MoSTe (R3m) by DFT (LDA) => unit-cell volume (hexagonal axes) 182.9 Å³, number of formula units Z 3, volume per atom 20.32 Å³
Sn2GaAgBa (I-4m2) by DFT-r2SCAN => volume of the unit cell (Z = 2) 272.8 Å³
Cu10Mg5Hf3Ti2O20 (C2/m) by DFT-HSE06 => unit cell volume (80 atoms) 975.2 Å³, volume per atom 12.19 Å³
Au2HfIn (Fm-3m) by DFT-r2SCAN => cell volume V 305.6 Å³, number of atoms in the cell 16